Computed values

Calculations on rhombohedral Ge5Si3 [R3m, #160] with GFN1-xTB (tight binding) yield a conventional cell volume (hexagonal axes) of 563.1 Å³ and a number of atoms in the cell of 24.
With PBE+U, we obtain for orthorhombic SrV2Ru2O9 [Cmc21, #36] a volume of the unit cell of 697.2 Å³ and a number of formula units Z of 4.
Calculations on Cu [Fm-3m] with DFT (PBEsol) yield a cell volume V of 45.06 Å³ and a number of atoms in the cell of 4.
Calculations on CsLiWBr6 [Pmmm] with r²SCAN+rVV10 yield a unit cell volume (Z = 1) of 299.8 Å³ and a volume per atom of 33.31 Å³.